Calculated properties

Q: What does HSE06 give for a native S interstitial (Sᵢ) in CaHfS₃ (Pnma) (remark: further charges may be stable)?
A: The transition level above valence band (+4/+2) is 0.07 eV, the transition level below conduction band (+4/+2) is 2.27 eV, the transition level above valence band (+2/0) is 0.45 eV, the transition level below conduction band (+2/0) is 1.89 eV, the transition level above valence band (0/-2) is 2.08 eV and the transition level below conduction band (0/-2) is 0.26 eV.

Task: estimate the r2SCAN result for the N–P complex (N_O–P_Si) in ZrSiO₄ (I4₁/amd) (remark: N_O–P_Si(+6) may not be converged; N_O–P_Si(+5) may not be converged; the host may rearrange around N_O–P_Si(+5)).
Answer: transition level above valence band (+6/+5) -0.46 eV

Q: What does r2SCAN give for the F–vacancy complex (F_S–V_S) in 2H-MoS₂ (remark: at or just beyond a band edge in HSE06)?
A: The transition level above valence band (-1/-2) is 1.23 eV.

Task: estimate the HSE06 result for a N dopant on a Se site (N_Se) in Ag₂GaAlSe₄ (I4̄).
Answer: transition level above valence band (0/-1) 0.18 eV and transition level below conduction band (0/-1) 1.71 eV

Q: What does HSE06 give for a Li dopant on a Cd site (Li_Cd) in Cd₄BeSe₅ (I4̄) (remark: further charges may be stable)?
A: The transition level above valence band (+1/-1) is 0.19 eV and the transition level below conduction band (+1/-1) is 1.78 eV.

Q: What does r2SCAN with HSE06 band edges give for an Os-on-Mg antisite defect (Os_Mg) in LiMg₄Os₂H₁₃ (P6₃/mmc) (site multiplicity 4, Wyckoff letter e, coordinates 0 0 0.15) (remark: further charges may be stable)?
A: The transition level above valence band (+1/0) is 2.03 eV, the transition level below conduction band (+1/0) is 2.56 eV, the transition level above valence band (0/-2) is 2.85 eV, the transition level below conduction band (0/-2) is 1.74 eV, the transition level above valence band (-2/-4) is 3.79 eV and the transition level below conduction band (-2/-4) is 0.80 eV.

Q: What does r2SCAN with HSE06 band edges give for N on S's site in Cu2CdSiSeS3 (Cm) (site 2a at 0.89 0 0.74) (remark: further charges may be stable)?
A: The transition level above valence band (0/-1) is 0.70 eV and the transition level below conduction band (0/-1) is 1.39 eV.

Q: What does HSE06 give for a native O interstitial (Oᵢ) in InAlO₃ (P6₃/mmc) (remark: further charges may be stable)?
A: The transition level above valence band (0/-2) is 2.63 eV and the transition level below conduction band (0/-2) is 1.42 eV.

Q: What does DD-RSH-CAM give for the H interstitial (Hᵢ) in Be₂TeSe (I4̄2d)?
A: The transition level above valence band (+1/-1) is 1.33 eV and the transition level below conduction band (+1/-1) is 1.95 eV.

Task: estimate the DD-RSH-CAM result for a Te-on-Zn antisite defect (Te_Zn) in Cd₇ZnTe₈ (F4̄3m).
Answer: transition level above valence band (-1/-2) 1.56 eV and transition level below conduction band (-1/-2) 0.45 eV

Task: estimate the r2SCAN+rVV10 with HSE06 band edges result for a Li dopant on a Cd site (Li_Cd) in MgCd₄Se₅ (I4̄).
Answer: transition level above valence band (0/-1) 0.29 eV and transition level below conduction band (0/-1) 1.65 eV

Q: What does r2SCAN with HSE06 band edges give for Ba on Pt's site in Ba2PtZrO6 (Fm-3m) (remark: further charges may be stable)?
A: The transition level above valence band (-1/-2) is 0.96 eV and the transition level below conduction band (-1/-2) is 2.35 eV.

Q: What does DD-RSH-CAM give for a N dopant on a S site (N_S) in YCuTeS (P2₁/c)?
A: The transition level above valence band (0/-1) is 0.01 eV and the transition level below conduction band (0/-1) is 1.16 eV.

Task: estimate the HSE06 result for Cl on O's site in SbO(AsO4) (P212121) (site 4a at 0.05 0.5 0.97).
Answer: transition level above valence band (+1/-1) 2.85 eV and transition level below conduction band (+1/-1) 1.12 eV

Q: What does r2SCAN give for a N dopant on an O site (N_O) in ZnSnO₃ glass (site-to-site average) (remark: the same calculation in HSE06 failed its lab check; a learned potential made the glass)?
A: The transition level above valence band (+1/0) is 0.51 eV, the transition level above valence band (0/-1) is 0.92 eV and the transition level above valence band (+1/-1) is 0.71 eV.

Q: What does HSE06 give for a C dopant on a N site (C_N) in Th3P4-type Zr₃N₄?
A: The transition level above valence band (+1/-1) is 0.80 eV and the transition level below conduction band (+1/-1) is 0.76 eV.

Task: estimate the r2SCAN with HSE06 band edges result for a Te dopant on an As site (Te_As) in Sr₂Zn₂As₃ (C2/m) (4i Wyckoff site with reduced coordinates (0.35, 0, 0.71)).
Answer: transition level above valence band (+1/0) 0.64 eV and transition level below conduction band (+1/0) 0.01 eV

Q: What does r2SCAN with HSE06 band edges give for Na on Hf's site in NaHf2(AsO4)3 (R-3c) (remark: further charges may be stable)?
A: The transition level above valence band (0/-1) is 1.33 eV, the transition level below conduction band (0/-1) is 4.86 eV, the transition level above valence band (-1/-2) is 1.95 eV, the transition level below conduction band (-1/-2) is 4.25 eV, the transition level above valence band (-2/-3) is 2.22 eV and the transition level below conduction band (-2/-3) is 3.98 eV.

Q: What does r2SCAN+rVV10 with HSE06 band edges give for a Mg dopant on an As site (Mg_As) in As₂Se₃ (C2/m) (4i Wyckoff site with reduced coordinates (0.3, 0, 0.86))?
A: The transition level above valence band (0/-1) is 0.00 eV and the transition level below conduction band (0/-1) is 1.05 eV.

Q: What does HSE06 give for a native Al interstitial (Alᵢ) in spinel ZnAl₂S₄?
A: The transition level above valence band (0/-1) is 3.06 eV and the transition level below conduction band (0/-1) is 0.37 eV.

Q: What does r2SCAN with HSE06 band edges give for a S dopant on a F site (S_F) in rhombohedral LaOF (remark: further charges may be stable)?
A: The transition level above valence band (+3/+1) is 1.32 eV, the transition level below conduction band (+3/+1) is 4.53 eV, the transition level above valence band (+1/-1) is 2.11 eV and the transition level below conduction band (+1/-1) is 3.74 eV.

Q: What does HSE06 give for Co on Zn's site in wurtzite ZnSe (P63mc)?
A: The transition level above valence band (0/-1) is 2.45 eV and the transition level below conduction band (0/-1) is 0.00 eV.

Q: What does DD-RSH-CAM give for a vacancy on the O sublattice (V_O) in Mg₂Te₂O₇ (Cm) (on the 4b lattice site at 0.39, 0.19, 0.68) (remark: From another starting structure this defect rearranged the whole cell, so a lower form exists, its energies are upper limits, and its levels may be wrong)?
A: The transition level above valence band (+2/0) is 2.89 eV and the transition level below conduction band (+2/0) is 3.27 eV.

Q: What does r2SCAN with HSE06 band edges give for the Li interstitial (Liᵢ) in BeSeO₃·H₂O (P2₁2₁2₁) (remark: further charges may be stable)?
A: The transition level above valence band (+1/0) is 3.71 eV and the transition level below conduction band (+1/0) is 2.87 eV.

Task: estimate the r2SCAN with HSE06 band edges result for Hf on Ga's site in zinc-blende GaAs (F-43m).
Answer: transition level above valence band (+1/0) 1.25 eV and transition level below conduction band (+1/0) 0.10 eV

Q: What does r2SCAN give for the Mo–vacancy complex (Mo_W–V_Se) in 2H-WSe₂?
A: The transition level above valence band (0/-1) is 0.80 eV.

Task: estimate the r2SCAN with HSE06 band edges result for an In-on-Ba antisite defect (In_Ba) in Ba₃In₂O₆ (I4/mmm) (2a site at (0, 0, 0)).
Answer: transition level above valence band (+1/0) 2.09 eV and transition level below conduction band (+1/0) 0.01 eV

Q: What does HSE06 give for a Pt-on-Ca antisite defect (Pt_Ca) in Ca₂PtSnO₆ (P2₁/c) (remark: further charges may be stable)?
A: The transition level above valence band (+2/+1) is 0.91 eV, the transition level below conduction band (+2/+1) is 1.85 eV, the transition level above valence band (+1/0) is 1.35 eV and the transition level below conduction band (+1/0) is 1.41 eV.

Task: estimate the HSE06 result for interstitial Se in Sb4Se3S3 (Pmc21) (remark: further charges may be stable).
Answer: transition level above valence band (+4/+3) 0.16 eV, transition level below conduction band (+4/+3) 1.33 eV, transition level above valence band (+3/0) 0.53 eV and transition level below conduction band (+3/0) 0.96 eV

Q: What does r2SCAN with HSE06 band edges give for S on F's site in Ba2Mg3F10 (C2/m) (site 4i at 0.37 0 0.26) (remark: further charges may be stable)?
A: The transition level above valence band (0/-1) is 4.64 eV and the transition level below conduction band (0/-1) is 4.84 eV.

Q: What does HSE06 give for Bi vacancy in Bi12TiO20 (I23)?
A: The transition level above valence band (+2/+1) is 0.62 eV, the transition level below conduction band (+2/+1) is 2.91 eV, the transition level above valence band (+1/0) is 1.22 eV and the transition level below conduction band (+1/0) is 2.31 eV.

Q: What does DD-RSH-CAM give for a vacancy on the As sublattice (V_As) in Ca₃Al₂As₄ (C2/c) (crystallographic site 8f, atomic coordinates (0.15, 0.09, 0.94)) (remark: further charges may be stable)?
A: The transition level above valence band (+3/+1) is 0.01 eV, the transition level below conduction band (+3/+1) is 1.86 eV, the transition level above valence band (+1/0) is 1.15 eV, the transition level below conduction band (+1/0) is 0.71 eV, the transition level above valence band (0/-1) is 1.35 eV and the transition level below conduction band (0/-1) is 0.52 eV.